Simulation summary

According to r2SCAN+rVV10, Co₄InNi in #187 has a conventional cell volume (6 atoms) of 74.72 Å³. At the DFT-PBEsol level, Ba₂Au₂Ag₂Sn₃Ge in #5 shows a unit-cell volume of 498.2 Å³ and a number of formula units Z of 2. At the DFT-HSE06 level, InCrO₃ in #62 (remark: not the ground state) shows a volume of the conventional unit cell of 208.8 Å³ and a number of atoms in the cell of 20. At the DFT-r2SCAN level, InGa₂PSb₂ in #119 shows a volume of the unit cell of 331.7 Å³, a number of formula units Z of 2 and a volume per atom of 27.64 Å³.